1. rock-salt LaSb in Fm-3m: PBEsol conventional cell volume 268.7 Å³, number of formula units Z 4, volume per atom 33.58 Å³
2. Li2IBr in P4/mmm, No. 123: PET-OMat-S (machine-learned potential) volume of the conventional unit cell 97.11 Å³, number of atoms in the cell 4
3. InTeBr in P2_1/c, No. 14: r2SCAN+rVV10 volume of the conventional unit cell 416.9 Å³, number of atoms in the cell 12
4. W3Mo4 in R3m, No. 160: PBEsol cell volume (hexagonal axes, 21 atoms) 325.6 Å³
5. YScAl2 in Fm-3m: r2SCAN unit cell volume 340.0 Å³, number of formula units Z 4
6. HgAl2Te4 in Pc, No. 7: r2SCAN+rVV10 unit-cell volume (14 atoms) 451.1 Å³
7. ScMgGa2 in P4/mmm: r2SCAN volume of the conventional unit cell (4 atoms) 73.56 Å³, volume per atom 18.39 Å³
8. Sr2CuO2F2 in I4/mmm, No. 139: r2SCAN unit cell volume 200.5 Å³, number of atoms in the cell 14
9. Ba6Au3Sb in Amm2: r2SCAN unit cell volume 773.2 Å³, number of formula units Z 2
10. Ga2Al3PAs4 in R3m, No. 160: PET-MAD-S 1.6 (machine-learned potential) cell volume (hexagonal axes) 671.0 Å³, number of atoms in the cell 30
11. NbW2MoSe8 in Pmm2: r2SCAN+rVV10 conventional cell volume (Z = 1) 252.7 Å³
12. CsCuRhCl6 in C2, No. 5: r2SCAN+rVV10 unit-cell volume (18 atoms) 512.3 Å³
13. V2TaNbC4 in C2/m, No. 12: PBEsol unit cell volume 158.5 Å³, number of formula units Z 2
14. BaSi2O2N2 in P2_1, No. 4: r2SCAN conventional cell volume 191.8 Å³, number of atoms in the cell 14
15. CsAsBr4 in P-1: r2SCAN+rVV10 conventional cell volume (12 atoms) 398.5 Å³
16. GdNi2B2 in C2/c, No. 15: r2SCAN unit-cell volume (Z = 4) 244.0 Å³, volume per atom 12.20 Å³
17. Sc4Ag4Al3In in Imm2: PBEsol (remark: doubtful: it relaxed to a cell whose proportions differ from the given one's by over 8%) unit cell volume 451.0 Å³, number of atoms in the cell 24, volume per atom 18.79 Å³
18. WMoN2 in P-6m2, No. 187: PBEsol unit cell volume 79.07 Å³, number of atoms in the cell 8
19. Gd3Rb2TlS6 in C2/m, No. 12: HSE06 unit cell volume 665.6 Å³, number of formula units Z 2
20. MnP-type NiGe: PBE unit cell volume 109.9 Å³, number of atoms in the cell 8, volume per atom 13.74 Å³
21. ZrAgAl in I4mm, No. 107: PET-OMAD-S (machine-learned potential) conventional cell volume (6 atoms) 106.5 Å³, volume per atom 17.74 Å³
22. MgSc2In in Fm-3m, No. 225: HSE06 volume of the unit cell (16 atoms) 357.0 Å³
23. 2H-CuAlO2: r2SCAN+D3(BJ)-ATM unit cell volume (Z = 2) 78.58 Å³
24. cubic Laves phase HfCo2: rVV10 unit cell volume 327.4 Å³, number of formula units Z 8
25. TaTiMoPd in P4mm, No. 99: PET-MAD-S 1.6 (machine-learned potential) cell volume 64.80 Å³, number of atoms in the cell 4
26. Ga4As3Bi in P-43m, No. 215: r2SCAN conventional cell volume (8 atoms) 199.2 Å³
27. Ba2CaSeO6 in Fm-3m, No. 225: HSE06 cell volume V (Z = 4) 548.0 Å³
28. RhCuAl in Fmmm: PBEsol unit-cell volume (24 atoms) 374.1 Å³
29. RhCo in P-6m2, No. 187: r2SCAN+rVV10 unit cell volume 24.89 Å³, number of formula units Z 1
30. RuPt4NiGe4 in Amm2, No. 38: HSE12s cell volume (20 atoms) 302.0 Å³, volume per atom 15.10 Å³
31. ThAg2As2 in P63/mmc: HSE06 volume of the conventional unit cell (Z = 2) 229.3 Å³
32. Hg3Zn2S5 in Imm2, No. 44: r2SCAN unit cell volume 463.8 Å³, number of atoms in the cell 20